Formula  Space group  Theory  Conventional cell volume [Å³]  Number of atoms in the cell
Al6NbZr  Amm2  DFT-PBEsol  778.9  48